DFT results

| compound | space group | case | functional | a-axis length [Å] | c-axis lattice parameter [Å] | mass per unit volume [g cm⁻³] | mean NN distance [Å] |
|---|---|---|---|---|---|---|---|
| ZrTiNi2Ge4 | P4mm | at 10 GPa | r2SCAN | 3.670 | 8.516 | 7.919 | 2.494 |